First-principles data

Q: What does r²SCAN give for Ca₃Sn₂Si₄O₁₄ (C2/c)?
A: The me* (14° from [100]) is 1.4 m_e, the effective mass of electrons along the crystallographic b axis is 1.4 m_e and the conduction-band effective mass at 14° from the normal to the (001) plane is 2.9 m_e.

Q: What does r2SCAN+rVV10 give for LiInThTe₃ (Cmcm)?
A: The volume per atom is 33 Å³/atom.

Task: estimate the r²SCAN result for LaIrC₂ (Amm2).
Answer: calculated electronic band gap 0.0 eV

Q: What does r²SCAN give for NaPd₂PtSi₂ (Imm2)?
A: The CIELAB lightness is 75, the CIE a* is 1, the b* value is 5 and the metric chroma C*ab is 5.

Q: What does r2SCAN+U give for CrNb2O6 (C2/c)?
A: The valence-band separation Ev1 − Ev2 within the VBM spin channel is 0.00 eV.

Q: What does r2SCAN+rVV10 give for Sn₇F₁₆ (C2/c)?
A: The heat of formation is -2.5 eV per atom.

Task: estimate the r2SCAN+rVV10 result for zinc tin gallium oxide glass (Sn/(Zn+Sn+Ga) = 0.38, Ga/(Zn+Sn+Ga) = 0.12) (remark: a learned potential made the glass).
Answer: harmonic heat capacity at 500 K 0.503 J/g·K and harmonic heat capacity at 600 K 0.518 J/g·K

Q: What does r²SCAN give for Y2MgIn9 (P4/mmm)?
A: The electric field gradient Vzz at Y is 0.29 ×10²¹ V/m², the electric field gradient asymmetry η at the yttrium nucleus is 0.00, the electric field gradient Vzz at Mg is 0.19 ×10²¹ V/m², the electric field gradient asymmetry η at the magnesium nucleus is 0.00, the magnitude of CQ(Mg) is 0.936 MHz and the highest Mg NQR frequency is 0.281 MHz.

Q: What does r²SCAN give for RaZr₂F₁₀ (C2/c)?
A: The minimum zirconium–fluorine bond distance d_min is 1.97 Å and the minimum radium–fluorine bond distance d_min is 2.77 Å.

Task: estimate the r²SCAN result for marcasite-type MnSb₂ (Pnnm) (remark: metallic, and in good metals electrons carry most of the heat).
Answer: bulk/shear modulus ratio 1.73, compressional wave velocity 3.76 km s⁻¹, speed of sound (transverse waves) 2.15 km s⁻¹, average sound speed v_avg 2.39 km s⁻¹, Debye characteristic temperature 246 K and minimum phonon thermal conductivity 0.53 W/(m K)

Task: estimate the r²SCAN result for Pd₂PtGe (P4/mmm).
Answer: Pd 4d orbital occupancy per atom 9.3, barycentre of the filled part of the Pd 4d band referenced to the Fermi energy -3.12 eV, Pt 5d orbital occupancy per atom 9.0, barycentre of the filled part of the Pt 5d band referenced to the Fermi energy -3.37 eV, Ge 4s orbital occupancy per atom 1.5 and barycentre of the filled part of the Ge 4s band referenced to the Fermi energy -8.86 eV

Task: estimate the r2SCAN+rVV10 result for C₁₆H₁₂BrNO (P-1).
Answer: bulk/shear modulus ratio 2.86, compressional wave velocity 3.33 km s⁻¹, speed of sound (transverse waves) 1.63 km s⁻¹, average sound speed v_avg 1.83 km s⁻¹, Debye characteristic temperature 253 K and minimum phonon thermal conductivity 0.79 W/(m K)

Q: What does r²SCAN give for SrZnOSe (P6₃mc) (T = 300 K)?
A: The a-axis lattice thermal conductivity is 5.7 W/(m K), the b-axis lattice thermal conductivity is 5.7 W/(m K) and the lattice thermal conductivity along [001] is 3.2 W/(m K).

Task: estimate the r²SCAN result for a dilute Ir dopant in L12 FeNi₃ (Pm-3m) (remark: it replaces Ni; with a chemical potential of -0.16 eV for the replaced atom).
Answer: heat of solution with respect to the pure elemental solute -0.06 eV

Q: What does r²SCAN give for Na₂HoTmS₄ (P2/m) (remark: 4f levels left out)?
A: The energy above the convex hull is 0.0 meV atom⁻¹ and the density ρ is 4.77 g cm⁻³.

Task: estimate the r²SCAN result for RhCuAg (P4/nmm) (remark: metallic, and in good metals electrons carry most of the heat).
Answer: bulk/shear modulus ratio 2.63, compressional wave velocity 4.73 km s⁻¹, speed of sound (transverse waves) 2.37 km s⁻¹, average sound speed v_avg 2.66 km s⁻¹, Debye characteristic temperature 328 K and minimum phonon thermal conductivity 0.90 W/(m K)

Task: estimate the r2SCAN+rVV10 result for TbNiSb(100) covered by CuAu₃(100).
Answer: shortest interfacial contact distance 2.41 Å and interface dipole 1.23 eV

Q: What does r2SCAN+rVV10 give for BeTe(110) covered by MnIr(110) (remark: this method failed a lab check: work of separation)?
A: The work of separation W_sep is 2.16 J/m^2.

Task: estimate the HSE03 result for Gd₂CuO₄ (I4/mmm).
Answer: largest single-site spin moment (m_max) 6.842 μ_B

Q: What does r2SCAN+rVV10 give for C₄H₁₂Br₄CuN₂ (C2/c)?
A: The compression modulus is 17 GPa.

Task: estimate the LAK result for Nb2CuCS2 (P3m1).
Answer: heat of formation -0.8 eV per atom

Q: What does r2SCAN+U+rVV10 give for CrBr2 (C2/m)?
A: The bulk/shear modulus ratio is 1.89, the compressional wave velocity is 2.78 km s⁻¹, the speed of sound (transverse waves) is 1.55 km s⁻¹, the average sound speed v_avg is 1.73 km s⁻¹, the Debye characteristic temperature is 172 K and the minimum phonon thermal conductivity is 0.37 W/(m K).

Q: What does PBEsol give for WV₂ (Fd-3m)?
A: The volume per atom is 14 Å³/atom.

Q: What does r²SCAN give for CaZn₂Ti₂O₇ (Imm2) (T = 600 K)?
A: The median free path of the heat carriers is 8.5 nm, the median heat-carrier speed is 3.2 km s⁻¹ and the median phonon scattering time for heat-carrying modes is 2.7 ps.

Q: What does PBEsol give for Al₅As₄Sb (I-4m2) (remark: doubtful)?
A: The mean electronic dielectric constant ε∞ is 10.20 and the polarization-averaged long-wavelength refractive index is 3.194.

Q: What does r2SCAN+rVV10 give for Mg₁₀PtBi₄ (I4/m)?
A: The average Bader charge of Mg is 1.49 e, the average Bader charge of Pt is -5.08 e and the average Bader charge of Bi is -2.45 e.

Task: estimate the r²SCAN result for Pd4Pt (I4/m).
Answer: imaginary part of the dielectric constant due to interband transitions at 0.5 eV 103, imaginary part of the dielectric constant due to interband transitions at 0.75 eV 59, imaginary part of the dielectric constant due to interband transitions at 1 eV 45, imaginary part of the dielectric constant due to interband transitions at 1.25 eV 36, imaginary part of the dielectric constant due to interband transitions at 1.5 eV 31 and imaginary part of the dielectric constant due to interband transitions at 2 eV 18

Q: What does PBEsol give for CsIrPtSiAs (Imm2)?
A: The density ρ is 8.88 g cm⁻³, the formation energy ΔEcp relative to the most competing phases is 131 meV atom⁻¹ and the density of states at the Fermi level is 0.27 per eV per atom.

Q: What does r2SCAN+rVV10 give for Tl2ErYS4 (P2/m) (remark: 4f levels left out)?
A: The energy above the convex hull is 0.0 meV atom⁻¹, the density ρ is 6.47 g cm⁻³ and the formation energy with SOC is -1.704 eV per atom.

Task: estimate the HISS result for AuCu₅ (P-62m).
Answer: calculated electronic band gap 0.0 eV

Q: What does r2SCAN+rVV10 give for amorphous Si72Al28 oxynitride with 51% N (remark: a learned potential made the glass)?
A: The density ρ is 2.89 g cm⁻³.

Q: What does r2SCAN, with PBEsol+U's ε∞ give for Mg₃MnTe₄ (P-4m2)?
A: The εs is 8.